With r²SCAN+rVV10, we obtain for monoclinic CrTeSe4 (space group C2/m, #12) a Cr a-axis RMS displacement at 298 K of 0.108 angstrom, a r.m.s. amplitude of vibration of chromium parallel to the b axis at 298 K of 0.080 angstrom, a root-mean-square displacement of chromium along the c axis at 298 K of 0.080 angstrom, a Te a-axis RMS displacement at 298 K of 0.117 angstrom, a r.m.s. amplitude of vibration of tellurium parallel to the b axis at 298 K of 0.083 angstrom and a root-mean-square displacement of tellurium along the c axis at 298 K of 0.087 angstrom.
With WC, we obtain for Rb2AuH5 (space group I4mm) (+3.6% biaxial strain in the (001) plane, other dimensions held) a frequency of the lowest Γ-point optical mode (negative values denote imaginary frequencies) of 60.06 1/cm.
With r²SCAN shifted to the HSE06 gap, we obtain for triclinic ZnAgLi2F6 (space group P1, #1) a 589 nm refractive index along an indicatrix axis inclined at 58° to b of 1.51, an index of refraction at 589 nm along a principal axis tilted 25° from a of 1.73 and a RI at 589 nm (14° from the c axis) of 1.74.
With r2SCAN, we obtain for triclinic Cu8Ba8O19 (space group P1, #1) a modulus of elasticity in shear of 44 GPa and an E of 115 GPa.